HSE06 gives a (100) slab of Cd4MgS3Te2 (space group I-4m2) (t_film = 8.6 Å) a surface energy of 0.32 J/m².
r2SCAN+rVV10 gives a (010) slab of C11H18CdO10 (space group P-1) (terminated by 4 H (out of H4O) over H, CHO, O (out of H4O) and H) a surface energy of 0.23 J/m².
r2SCAN gives a (0001) slab of Co17Y2 (space group R-3m) a surface energy of 2.24 J/m².
HSE06 gives a (100) slab of CdMg2Se5Zn2 (space group Imm2) (t_film = 4.1 Å) a surface energy of 0.32 J/m².